Calculated properties

B2 CoAl (Pm-3m) by PBEsol -> unit cell volume (Z = 1) 22.49 Å³
MgZn₂O₃ (Cm) by PBE -> volume of the conventional unit cell 295.7 Å³, number of atoms in the cell 24
CuAuSn (I4/mmm) by r2SCAN+rVV10 -> unit-cell volume (Z = 4) 213.1 Å³, volume per atom 17.76 Å³
MnFePt₃Ni₃ (P-4m2) by SevenNet-l3i5 (machine-learned potential) -> cell volume V 101.4 Å³, number of formula units Z 1, volume per atom 12.68 Å³
Ba₇Au₄P (Cm) by r2SCAN -> volume of the conventional unit cell 966.0 Å³, number of formula units Z 2, volume per atom 40.25 Å³
Li2CaLuMgGaN4 (P21/m) by r2SCAN -> cell volume V (20 atoms) 232.4 Å³
Ag₂CuTaS₄ (Pmn2₁) by r2SCAN+rVV10 -> volume of the conventional unit cell 340.0 Å³, number of formula units Z 2, volume per atom 21.25 Å³
HgP2 (Pna21) by r2SCAN -> volume of the conventional unit cell (12 atoms) 276.8 Å³
Li₂PbNAs (P4/mmm) by optB88-vdW -> cell volume (Z = 1) 85.37 Å³, volume per atom 17.07 Å³
CuPt-type InGaAs₂ by MACE-MPA-0 (machine-learned potential) -> unit cell volume (hexagonal axes) 321.9 Å³, number of formula units Z 3
LiAgH2 (Pmn21) by PBE -> cell volume (8 atoms) 85.44 Å³, volume per atom 10.68 Å³
Ca₂HgAs₂ (Cmc2₁) by r2SCAN+rVV10 -> conventional cell volume (Z = 4) 498.0 Å³
Li2PbSi (P63/mmc) by PBEsol -> volume of the unit cell 173.8 Å³, number of atoms in the cell 8
ilmenite-type CuVO₃ (R-3) by r2SCANh -> unit cell volume (hexagonal axes, 30 atoms) 297.0 Å³
BaPb₂Nb₂O₈ (R3m) by PBEsol -> volume of the conventional unit cell (hexagonal axes, Z = 3) 647.4 Å³
C₇H₆ClNS (P-1) by r2SCAN+rVV10 -> volume of the unit cell (32 atoms) 352.6 Å³
PtNi2Ga (P4/mmm) by PET-OMat-S (machine-learned potential) -> volume of the conventional unit cell 51.17 Å³, number of formula units Z 1
Zn3(SO4)S2 (P21) by PBE -> conventional cell volume (Z = 2) 317.2 Å³, volume per atom 15.86 Å³
silicon carbide (P3m1) by PBEsol -> unit-cell volume (6 atoms) 64.38 Å³
zinc-blende beryllium sulfide by PET-OMAD-S (machine-learned potential) -> unit cell volume (8 atoms) 113.3 Å³
Pt₃Fe (C2/m) by EAM (force field) -> volume of the unit cell (Z = 2) 110.9 Å³
Y₂RuNi (P4/mmm) by rev-vdW-DF2 -> unit cell volume 76.57 Å³, number of atoms in the cell 4, volume per atom 19.14 Å³
lorándite TlAsS₂ by r2SCAN+D3 -> conventional cell volume 832.0 Å³, number of formula units Z 8
Ni₃Si₆As₂P₇ (Imm2) by r2SCAN -> conventional cell volume (36 atoms) 636.8 Å³, volume per atom 17.69 Å³